DFT results

1. monoclinic La2C2P4ClF (Pm, #6): HSE06 unit cell volume 220.5 Å³, number of atoms in the cell 10, volume per atom 22.05 Å³
2. high quartz (silica): PBEsol volume of the conventional unit cell (Z = 3) 124.7 Å³
3. orthorhombic SrCaMgAsSb (Cmc21, #36): MS1 conventional cell volume (Z = 4) 602.4 Å³
4. rhombohedral BaBi2S4 (R-3m, #166): r2SCAN+rVV10 unit cell volume (hexagonal axes, Z = 3) 583.3 Å³
5. cubic perovskite strontium germanate: r2SCANh conventional cell volume (5 atoms) 54.40 Å³
6. perovskite calcium metaplumbate: HSE06 unit cell volume 270.8 Å³, number of atoms in the cell 20
7. orthorhombic Sc5Se4S (Immm, #71): PET-MAD-S 1.6 (machine-learned potential) unit-cell volume 395.2 Å³, number of atoms in the cell 20, volume per atom 19.76 Å³
8. NaLiZnSiTe4 (I-4): HSE06 cell volume V 498.2 Å³, number of formula units Z 2
9. L12 NiPt3: HSE06 (remark: doubtful) volume of the unit cell (Z = 1) 57.56 Å³
10. CuZn2AlTe4 (I-42m): r2SCAN unit cell volume 447.7 Å³, number of atoms in the cell 16
11. ZnInSbTe (Cc): r2SCAN+rVV10 unit cell volume 503.2 Å³, number of atoms in the cell 16
12. Nb6GaAl (Pm-3): r2SCAN unit cell volume 138.3 Å³, number of formula units Z 1, volume per atom 17.29 Å³